{"compound": "Rh3Zr5", "space_group": "P6_3/mcm, No. 193", "method": "r²SCAN", "interband part of Im ε(ω) at a photon energy of 3 eV": 20, "interband part of Im ε(ω) at a photon energy of 5 eV": 9.3}
{"compound": "NiZr4Ge", "space_group": "I422, No. 97", "method": "r²SCAN", "interband part of Im ε(ω) at a photon energy of 3 eV": 12, "interband part of Im ε(ω) at a photon energy of 5 eV": 9.0}
{"compound": "Ti4InPN2", "space_group": "P-6m2", "method": "r²SCAN", "interband part of Im ε(ω) at a photon energy of 3 eV": 14, "interband part of Im ε(ω) at a photon energy of 5 eV": 8.6}
{"compound": "Zn4CuPt3Ba2", "space_group": "P-4m2, No. 115", "method": "r²SCAN", "interband part of Im ε(ω) at a photon energy of 0.5 eV": 54, "interband part of Im ε(ω) at a photon energy of 0.75 eV": 42, "interband part of Im ε(ω) at a photon energy of 1 eV": 35, "interband part of Im ε(ω) at a photon energy of 1.25 eV": 30, "interband part of Im ε(ω) at a photon energy of 1.5 eV": 25, "interband part of Im ε(ω) at a photon energy of 2 eV": 14}
{"compound": "Sc2ZrN3", "space_group": "Immm", "method": "r²SCAN", "interband part of Im ε(ω) at a photon energy of 3 eV": 3.0, "interband part of Im ε(ω) at a photon energy of 5 eV": 6.1}
{"compound": "SnRh2Ca2", "space_group": "Immm, No. 71", "method": "r²SCAN", "interband part of Im ε(ω) at a photon energy of 3 eV": 11, "interband part of Im ε(ω) at a photon energy of 5 eV": 4.0}
{"compound": "Ir2ScYGe4", "space_group": "Immm, No. 71", "method": "r²SCAN", "interband part of Im ε(ω) at a photon energy of 3 eV": 16, "interband part of Im ε(ω) at a photon energy of 5 eV": 9.9}
{"compound": "In4Au3MgBa2", "space_group": "P-4m2, No. 115", "method": "r²SCAN", "interband part of Im ε(ω) at a photon energy of 0.5 eV": 54, "interband part of Im ε(ω) at a photon energy of 0.75 eV": 27, "interband part of Im ε(ω) at a photon energy of 1 eV": 25, "interband part of Im ε(ω) at a photon energy of 1.25 eV": 18, "interband part of Im ε(ω) at a photon energy of 1.5 eV": 18, "interband part of Im ε(ω) at a photon energy of 2 eV": 15}
{"compound": "Zr2SbSe6", "space_group": "C2/m, No. 12", "method": "r2SCAN+rVV10", "interband part of Im ε(ω) at a photon energy of 0.5 eV": 3.0, "interband part of Im ε(ω) at a photon energy of 0.75 eV": 5.2, "interband part of Im ε(ω) at a photon energy of 1 eV": 5.3, "interband part of Im ε(ω) at a photon energy of 1.25 eV": 8.1, "interband part of Im ε(ω) at a photon energy of 1.5 eV": 11, "interband part of Im ε(ω) at a photon energy of 2 eV": 6.3}
{"compound": "Rh3NiTi8", "space_group": "P4/mmm, No. 123", "method": "r²SCAN", "interband part of Im ε(ω) at a photon energy of 3 eV": 15, "interband part of Im ε(ω) at a photon energy of 5 eV": 10}
{"compound": "ZnIrFe2", "space_group": "P4/mmm, No. 123", "method": "r²SCAN", "interband part of Im ε(ω) at a photon energy of 3 eV": 14, "interband part of Im ε(ω) at a photon energy of 5 eV": 7.4}
{"compound": "Ru2MnTi", "space_group": "Fm-3m, No. 225", "method": "r²SCAN", "interband part of Im ε(ω) at a photon energy of 0.5 eV": 89, "interband part of Im ε(ω) at a photon energy of 0.75 eV": 70, "interband part of Im ε(ω) at a photon energy of 1 eV": 54, "interband part of Im ε(ω) at a photon energy of 1.25 eV": 37, "interband part of Im ε(ω) at a photon energy of 1.5 eV": 28, "interband part of Im ε(ω) at a photon energy of 2 eV": 27}
{"compound": "Al2Th3C2", "space_group": "I4/mmm, No. 139", "method": "r²SCAN", "interband part of Im ε(ω) at a photon energy of 3 eV": 14, "interband part of Im ε(ω) at a photon energy of 5 eV": 6.7}
{"compound": "Pd4La3Ge4", "space_group": "Immm, No. 71", "method": "r²SCAN", "interband part of Im ε(ω) at a photon energy of 3 eV": 9.5, "interband part of Im ε(ω) at a photon energy of 5 eV": 8.0}
{"compound": "ZnCuLaSi2", "space_group": "I-4m2, No. 119", "method": "r²SCAN", "interband part of Im ε(ω) at a photon energy of 3 eV": 17, "interband part of Im ε(ω) at a photon energy of 5 eV": 8.6}
{"compound": "Co3Fe4", "space_group": "R-3m, No. 166", "method": "r²SCAN", "interband part of Im ε(ω) at a photon energy of 3 eV": 16, "interband part of Im ε(ω) at a photon energy of 5 eV": 5.6}
{"compound": "Al4Zn3PdY2", "space_group": "P-4m2, No. 115", "method": "r²SCAN", "interband part of Im ε(ω) at a photon energy of 3 eV": 14, "interband part of Im ε(ω) at a photon energy of 5 eV": 7.5}
{"compound": "SnBaP", "space_group": "P4/nmm, No. 129", "method": "r2SCAN+rVV10", "interband part of Im ε(ω) at a photon energy of 0.5 eV": 1.4, "interband part of Im ε(ω) at a photon energy of 0.75 eV": 1.5, "interband part of Im ε(ω) at a photon energy of 1 eV": 2.4, "interband part of Im ε(ω) at a photon energy of 1.25 eV": 9.3, "interband part of Im ε(ω) at a photon energy of 1.5 eV": 8.4, "interband part of Im ε(ω) at a photon energy of 2 eV": 11}
{"compound": "Mg3Ni2Ir3B", "space_group": "P-62m", "method": "r²SCAN", "interband part of Im ε(ω) at a photon energy of 3 eV": 12, "interband part of Im ε(ω) at a photon energy of 5 eV": 8.4}
{"compound": "Pd3AgO6", "space_group": "Cmmm, No. 65", "method": "r²SCAN", "interband part of Im ε(ω) at a photon energy of 3 eV": 14, "interband part of Im ε(ω) at a photon energy of 5 eV": 5.5}
{"compound": "Sc5Zr4N10", "space_group": "C2/m", "method": "r²SCAN", "interband part of Im ε(ω) at a photon energy of 3 eV": 6.9, "interband part of Im ε(ω) at a photon energy of 5 eV": 6.2}
{"compound": "Al4Au3PdLa2", "space_group": "P-4m2, No. 115", "method": "r²SCAN", "interband part of Im ε(ω) at a photon energy of 3 eV": 6.4, "interband part of Im ε(ω) at a photon energy of 5 eV": 8.2}
{"compound": "Pt6VZr", "space_group": "P4/mmm, No. 123", "method": "r²SCAN", "interband part of Im ε(ω) at a photon energy of 3 eV": 28, "interband part of Im ε(ω) at a photon energy of 5 eV": 8.9}
{"compound": "RhNb2Ta2", "space_group": "I4/mmm, No. 139", "method": "r²SCAN", "interband part of Im ε(ω) at a photon energy of 0.5 eV": 119, "interband part of Im ε(ω) at a photon energy of 0.75 eV": 79, "interband part of Im ε(ω) at a photon energy of 1 eV": 73, "interband part of Im ε(ω) at a photon energy of 1.25 eV": 64, "interband part of Im ε(ω) at a photon energy of 1.5 eV": 44, "interband part of Im ε(ω) at a photon energy of 2 eV": 25}